| compound | space group | system | theory | result |
|---|---|---|---|---|
| LaTaO4 | I41/a | - | DFT-HSE06 | lowest optical phonon frequency at Γ (imaginary shown as negative) 67.24 1/cm |
| orthorhombic Ca4SeTe3 | Cmmm, #65 | +3% [010] uniaxial strain | DFT-PBEsol | lowest optical phonon frequency at Γ (imaginary shown as negative) 59.11 1/cm; mean clamped-ion dielectric constant 6.592; mean long-wavelength refractive index 2.567 |
| trigonal Hf2Nb2CN3 | P-3m1, #164 | - | SevenNet-0 (machine-learned potential) | lowest optical phonon frequency at Γ (imaginary shown as negative) 79.21 1/cm |
| hexagonal zirconium disulfide | P6_3mc, #186 | - | HSE06+D3 | lowest optical phonon frequency at Γ (imaginary shown as negative) 16.08 1/cm |
| NbRh2 | Fd-3m | - | SG4 | lowest optical phonon frequency at Γ (imaginary shown as negative) -120.9 1/cm |
| orthorhombic VPd5 | Cmmm, #65 | - | PET-OMat-S (machine-learned potential) | lowest optical phonon frequency at Γ (imaginary shown as negative) 113.4 1/cm |
| tetragonal CaCo2BP | I4mm, #107 | - | PET-OMat-S (machine-learned potential) | lowest optical phonon frequency at Γ (imaginary shown as negative) 165.2 1/cm |
| tetragonal TiPdNi2Ge2 | P4mm, #99 | - | DFT-PBEsol | lowest optical phonon frequency at Γ (imaginary shown as negative) 82.86 1/cm |
| monoclinic Sn5S2SeTe2 | C2/m, #12 | - | MACE-MPA-0 (machine-learned potential) | lowest optical phonon frequency at Γ (imaginary shown as negative) -53.89 1/cm |
| Mo2SiGe | Pmmm | - | PET-OMAD-S (machine-learned potential) | lowest optical phonon frequency at Γ (imaginary shown as negative) -152.5 1/cm |
| orthorhombic Ca2MgSe3 | Immm, #71 | - | PET-MAD-S 1.6 (machine-learned potential) | lowest optical phonon frequency at Γ (imaginary shown as negative) 47.64 1/cm |
| monoclinic PbSnSSe | P2/m, #10 | under biaxial strain of +0.8% in the (010) plane | DFT-PBEsol | lowest optical phonon frequency at Γ (imaginary shown as negative) -64.73 1/cm |
| monoclinic Au4SnSiBi4 | Pm, #6 | under biaxial strain of +1.5% in the (001) plane | DFT-PBEsol | lowest optical phonon frequency at Γ (imaginary shown as negative) 12.00 1/cm |
| monoclinic Na3ZnF6 | C2/m, #12 | - | PET-MAD-S 1.6 (machine-learned potential) | lowest optical phonon frequency at Γ (imaginary shown as negative) 72.44 1/cm |
| trigonal BaSi2 | P-3m1 | - | PET-OMat-S (machine-learned potential) | lowest optical phonon frequency at Γ (imaginary shown as negative) 134.4 1/cm |
| FeNi2Te4 | C2/m | at 2.5 GPa | DFT-PBEsol | lowest optical phonon frequency at Γ (imaginary shown as negative) 57.55 1/cm |